Calculated properties

CdF₇TlZr [Cmcm, orthorhombic] by r2SCAN meta-GGA → volume of the conventional unit cell (40 atoms) 644.4 Å³, volume per atom 16.11 Å³
Ir₄ZnZr [P4/mmm, tetragonal] by r2SCAN meta-GGA → conventional cell volume 178.6 Å³, number of formula units Z 2
Ba4FeNiO8 [Pc] by DFT (PBE) → cell volume V (28 atoms) 480.0 Å³
AcAsS [C2/m] by r2SCAN meta-GGA → unit cell volume 640.1 Å³, number of formula units Z 8
F₇Li₂MnPt [Imma, orthorhombic] by PBE+U → cell volume 597.5 Å³, number of formula units Z 4
Cu2FeScO4 [P-3m1] by r²SCAN+U → unit-cell volume (8 atoms) 96.80 Å³
Ag2CuCdCl6 [P1] by r²SCAN+U → volume of the conventional unit cell 226.5 Å³, number of formula units Z 1, volume per atom 22.65 Å³
Cr₄Ga [I4/m, tetragonal] by MACE-MPA-0 (machine-learned potential) → unit cell volume (Z = 2) 123.5 Å³
AgCd₃CoPt₃ [P4mm, tetragonal] by PET-OMat-S (machine-learned potential) → volume of the conventional unit cell (Z = 1) 136.5 Å³, volume per atom 17.06 Å³
Er₂Ga₂Mg [P4/mbm, tetragonal] by r2SCAN meta-GGA → cell volume V (10 atoms) 224.7 Å³
BaMnP₂V [C2, monoclinic] by r2SCAN meta-GGA (remark: doubtful) → cell volume V 628.5 Å³, number of formula units Z 6, volume per atom 20.95 Å³
Co₃GeNi₄ [R-3m, rhombohedral] by r2SCAN meta-GGA → volume of the unit cell (hexagonal axes, Z = 3) 261.4 Å³, volume per atom 10.89 Å³
Ba4Ge3O10 [I4/mmm] by SOGGA → unit cell volume (Z = 2) 438.8 Å³, volume per atom 12.91 Å³
Pd8InBi2 [Immm] by r2SCAN meta-GGA → volume of the conventional unit cell 389.4 Å³, number of atoms in the cell 22
NdFe4Al8 [I4/mmm] by r2SCAN meta-GGA → volume of the conventional unit cell (Z = 2) 388.7 Å³
GeIrO₃ [Pmn2₁, orthorhombic] by r2SCAN meta-GGA → cell volume V (Z = 2) 105.1 Å³